At the DFT (r2SCAN) level, trigonal Nb3VGa2C2 (P3m1) shows a shear modulus of 113 GPa, a Young's modulus of 281 GPa, a Poisson ratio of 0.24, a density of 7.41 g/cm³, a hydrostatic bulk modulus of 182 GPa and a universal anisotropy index of 0.28. At the r2SCAN+U level, monoclinic Ba2LaMoO6 (C2/m) shows a mean spins with what they induce (Mo) of 1 μB.